DFT results

Q: What does r²SCAN+SOC give for Pt2ZnAl [P4/mmm]?
A: The volume of the unit cell is 56.77 Å³ and the number of atoms in the cell is 4.

Task: estimate the PBE+U result for EuRh<sub>2</sub>Sn<sub>4</sub> [Cmcm].
Answer: unit cell volume 640.6 Å³, number of formula units Z 4 and volume per atom 22.88 Å³

Q: What does r²SCAN give for Ge<sub>5</sub>Ni<sub>4</sub>V<sub>2</sub> [Ibam]?
A: The unit-cell volume is 599.2 Å³, the number of atoms in the cell is 44 and the volume per atom is 13.62 Å³.

Task: estimate the r²SCAN result for Mo3Cu [Pm-3n].
Answer: unit cell volume (8 atoms) 117.2 Å³

Task: estimate the TM result for TaTi<sub>4</sub>W<sub>5</sub> [P4/mmm].
Answer: unit cell volume (Z = 1) 159.9 Å³

Task: estimate the LDA result for C15 HoIr<sub>2</sub>.
Answer: cell volume 407.5 Å³, number of formula units Z 8 and volume per atom 16.98 Å³

Task: estimate the r²SCAN result for C<sub>4</sub>Cr<sub>2</sub>NbTa [P2/m].
Answer: conventional cell volume (8 atoms) 81.53 Å³

Q: What does HSE06 give for Al<sub>3</sub>CuLa [I4mm]?
A: The unit cell volume is 196.9 Å³ and the number of formula units Z is 2.

Task: estimate the PET-OMAD-S (machine-learned potential) result for In3AlAs2Sb2 [Cmm2].
Answer: cell volume V 477.6 Å³ and number of formula units Z 2

Q: What does PBEsol give for Li<sub>8</sub>O<sub>3</sub>S [P-42m]?
A: The unit cell volume (Z = 1) is 167.9 Å³.

Task: estimate the HSE06+D3(BJ) result for C<sub>5</sub>P<sub>4</sub> [R3c].
Answer: volume of the conventional unit cell (hexagonal axes, 54 atoms) 1101 Å³

Task: estimate the r²SCAN result for HPRbSc [P6<sub>3</sub>mc].
Answer: unit cell volume (8 atoms) 209.0 Å³ and volume per atom 26.13 Å³

Task: estimate the LDA result for PbS<sub>2</sub>Zn [Pmn2<sub>1</sub>].
Answer: conventional cell volume 182.6 Å³ and number of atoms in the cell 8

Q: What does r²SCAN give for InAl3N4 [P63mc]?
A: The volume of the unit cell is 184.8 Å³ and the number of atoms in the cell is 16.

Q: What does PBEsol+D3 give for CdCs<sub>2</sub>I<sub>6</sub>Sn [Fm-3m]?
A: The unit cell volume is 1705 Å³, the number of formula units Z is 4 and the volume per atom is 42.63 Å³.

Q: What does LAK give for B<sub>11</sub>Li<sub>6</sub>O<sub>22</sub>Rb<sub>5</sub> [C2]?
A: The unit-cell volume (88 atoms) is 1087 Å³.

Task: estimate the HSE06 result for O<sub>5</sub>SeSn [C2/c].
Answer: unit cell volume (28 atoms) 406.3 Å³

Task: estimate the CHGNet 0.3.0+D3(BJ) (machine-learned potential) result for Rb2BiSbO4 [C2].
Answer: volume of the unit cell 327.8 Å³, number of formula units Z 2 and volume per atom 20.49 Å³

Task: estimate the HSE06 result for LaO<sub>6</sub>Ra<sub>2</sub>Re [Ima2].
Answer: conventional cell volume 1386 Å³ and number of formula units Z 8

Task: estimate the r²SCAN result for B<sub>2</sub>FKO<sub>3</sub> [P-3].
Answer: cell volume V 160.7 Å³ and number of formula units Z 2

Task: estimate the BLYP result for AlCu<sub>6</sub>Ga<sub>2</sub>In<sub>3</sub>O<sub>12</sub> [P-31m].
Answer: unit cell volume 319.2 Å³, number of atoms in the cell 24 and volume per atom 13.30 Å³

Q: What does r²SCAN give for NiZn<sub>2</sub> [Cmcm]?
A: The cell volume V is 146.5 Å³ and the number of formula units Z is 4.

Q: What does LDA give for 3R-NbS<sub>2</sub>?
A: The unit cell volume (hexagonal axes, 9 atoms) is 162.0 Å³.

Q: What does HSE06 give for Al<sub>2</sub>La<sub>2</sub>O<sub>2</sub>SSe<sub>3</sub> [Pmc2<sub>1</sub>]?
A: The cell volume is 389.4 Å³, the number of atoms in the cell is 20 and the volume per atom is 19.47 Å³.